First-principles data

Li2SrSiO4 (space group I-42m)
functional: r2SCAN meta-GGA
crystallographic density D_x: 3.62 g/cm³
E_coh: 5.51 eV per atom

Sc4TiAl3 (space group P4/mmm, no. 123)
functional: r2SCAN meta-GGA
G: 50.0 GPa
elastic modulus (E): 124 GPa
lateral contraction ratio ν: 0.24
crystallographic density D_x: 3.23 g/cm³
inverse volume compressibility: 79.7 GPa
elastic anisotropy (universal index): 2.5

ordered Cd0.5Zn0.5Te (space group P3m1, no. 156)
functional: r2SCAN+rVV10
calculated E_g: 1.25 eV

amorphous O-Zr (33.3 at.% Zr, balance O), vanadium-on-Zr substitution, mean over sites
functional: HSE06 hybrid DFT
remark: this method missed its lab check; a learned potential made the glass
vertical charge transition level above the VBM, charge +1 to 0: 2.96 eV
vertical transition level (+1 → 0), depth below the conduction band minimum: 2.25 eV
vertical charge transition level above the VBM, charge 0 to +1: 0.68 eV
vertical transition level (0 → +1), depth below the conduction band minimum: 4.53 eV
vertical charge transition level above the VBM, charge 0 to -1: 4.02 eV
vertical transition level (0 → -1), depth below the conduction band minimum: 1.19 eV

Pb2OClF (space group Cmme, no. 67)
functional: HSE06 hybrid DFT
calculated E_g: 3.56 eV

KSc3Se4 (space group P63/mmc)
functional: r2SCAN meta-GGA
G: 33 GPa
elastic modulus (E): 84 GPa

Ca4YIn5 (space group P4/mmm, no. 123)
functional: r2SCAN meta-GGA
Im ε_inter at ħω = 3 eV: 8.7
Im ε_inter at ħω = 5 eV: 5.2

LaPdZnGe2 (space group I-4m2, no. 119)
functional: r2SCAN meta-GGA
remark: without LO-TO splitting
highest Γ-point phonon frequency: 229 cm-1

CsK3ZnBi2 (space group P63/mmc)
functional: r2SCAN shifted to the HSE06 gap+SOC
n_o(589 nm): 2.82
refractive index n_c at 589 nm: 3.55

C16H20CoN14S2 (space group P-1, no. 2), (101)-oriented surface, outermost layer S, subsurface H, a half-occupied layer of H4N2, 2 C, C2HN and H
functional: r2SCAN+rVV10
displacement of surface sulfur atoms away from the middle of the slab: -1.47 Å

Ca2Mg3Pd2 (space group C2/m, no. 12), +2% biaxial strain in the (001) plane
functional: vdW-DF-C09
mean density of states in a window of roughly ±0.2 eV centred on E_F: 0.511 states/eV per atom

Hf4O (space group C2/c)
functional: r2SCAN meta-GGA
mean density of states in a window of roughly ±0.4 eV centred on E_F: 0.528 states/eV per atom

BaMg5Bi4 (space group P-3m1, no. 164), interstitial Bi (Bi_i), in the growth that favours it most
functional: r2SCAN+rVV10 with HSE06 band edges
formation energy ΔE_f with the Fermi level at the center of the bandgap: 1.79 eV

Ca3PdBi3 (space group C2/m, no. 12)
functional: r2SCAN+rVV10
E_f: -0.83 eV per atom

NbVO4 (space group C2/c, no. 15)
functional: r2SCAN+U
θ_CW: 9.5 K

Rb3IrH6 (space group Fm-3m, no. 225)
functional: r2SCAN meta-GGA
hull distance: 0.0 meV per atom
E_coh: 2.78 eV per atom
crystallographic density D_x: 4.62 g/cm³
E_form (SOC): -0.443 eV per atom

Sr2MgAg4Ge3 (space group P-4m2, no. 115)
functional: r2SCAN meta-GGA
per-atom electron population of the occupied Ag(4d) states: 9.8
centre of gravity of the occupied Ag 4d states with respect to the Fermi energy: -5.21 eV
per-atom electron population of the occupied Ge(4s) states: 1.7
centre of gravity of the occupied Ge 4s states with respect to the Fermi energy: -8.40 eV
per-atom electron population of the occupied Ge(4p) states: 3.6
centre of gravity of the occupied Ge 4p states with respect to the Fermi energy: -2.34 eV

Sr4Au2N (space group I4/mmm, no. 139)
functional: r2SCAN meta-GGA
lattice parameter a: 5.107 Å
lattice constant c: 15.82 Å
crystallographic density D_x: 6.103 g/cm³
mean distance to the closest neighbouring atom: 2.751 Å

Ti3O (space group R-3c, no. 167), start: r²SCAN
functional: G0W0 from r2SCAN
τ_e at 2 eV (G₀W₀): 3.7 fs
mean free path for inelastic scattering of 2 eV electrons at the G0W0 level: 0.8 nm
G0W0 hole lifetime at 2 eV: 3.3 fs
G0W0 hole inelastic mean free path at 2 eV: 0.6 nm
mean free path for inelastic scattering of 5 eV electrons at the G0W0 level: 0.4 nm

Zr6PdZn (space group I4/mmm, no. 139)
functional: r2SCAN meta-GGA
K_0: 109 GPa

cubic SrS(100) on spinel ZnCr2O4(100)
functional: r2SCAN+rVV10
minimum interfacial distance: 2.38 Å
interface dipole potential: -1.43 eV

TiSb3(PO4)6 (space group R3, no. 146)
functional: r2SCAN+U
m_h (∥ ab): 5.6 m0
m*_h,∥c: 13 m0

LaTaO4 (space group Cmc2_1, no. 36)
functional: r2SCAN meta-GGA
remark: signs depend on the cell's orientation
electronic contribution to the Pockels coefficient r51: -0.42 pm/V
electronic contribution to the Pockels coefficient r33: -1.00 pm/V
electronic contribution to the Pockels coefficient r13: -0.40 pm/V
electronic contribution to the Pockels coefficient r23: -0.10 pm/V
electronic contribution to the Pockels coefficient r42: -0.09 pm/V

ordered VNiGe0.5Si0.5 (space group P4mm, no. 99)
functional: HSE06 hybrid DFT
mean density of states in a window of roughly ±0.2 eV centred on E_F: 0.640 states/eV per atom

Ca4Mg3Zn2 (space group C2/m, no. 12)
functional: r2SCAN meta-GGA
spectral width of the indefinite-permittivity range: 0.00 eV
average interband dielectric loss factor ε″ over the 800–2500 nm band: 45

InGa5As6 (space group P31m, no. 157), +3% uniaxial strain along [11-20]
functional: MACE-MPA-0 (machine-learned potential)
minimum optical phonon frequency ω_min at the Γ point (imaginary modes negative): 54.88 cm-1

C4H20N4O6P2Zn (space group P2_1/c, no. 14)
functional: r2SCAN+SOC
valence-band spin-splitting energy: 0.00 meV
valence-band spin-splitting constant: 0.00 eV Å
conduction band spin-splitting energy: 0.00 meV
k-linear conduction-band spin-splitting coefficient: 0.00 eV Å

Sr2Zn4Ga3Sn (space group P-4m2), +2.4% biaxial strain in the (110) plane
functional: PET-OMat-S (machine-learned potential)
total energy per atom referenced to zero strain: 6.586 meV per atom
average in-plane stress (tensile positive): 1.955 GPa

YCuBi2 (space group P4/nmm), (101) surface, 8.1 Å film
functional: GGA-PBEsol
WF: 4.14 eV

CrPd5 (space group P-62m, no. 189)
functional: r2SCAN meta-GGA
Cr-3d N(E_F) per eV per Cr atom: 1.83
Pd-4d N(E_F) per eV per Pd atom: 1.14

Th3As4 (space group I-43d)
functional: r2SCAN+rVV10
EFG V_zz (Th): 3.40 ×10²¹ V/m²
η of the EFG at Th: 0.00
absolute value of the nuclear quadrupole coupling constant of thorium: 256 MHz
Th NQR frequency ν_NQR (highest line): 76.8 MHz
EFG V_zz (As): -1.07 ×10²¹ V/m²
η of the EFG at As: 0.00

Zr2RuPdBi2 (space group I-42d, no. 122)
functional: r2SCAN meta-GGA
calculated E_g: 0.82 eV